DFT results

Ca₄LaY₃Zn₄ (Cm) was studied in r2SCAN meta-GGA, where its mean separation ⟨d⟩ between lanthanum and its 4 closest neighbors equals 3.149 Å and its mean separation ⟨d⟩ between yttrium and its 4 closest neighbors equals 3.032 Å.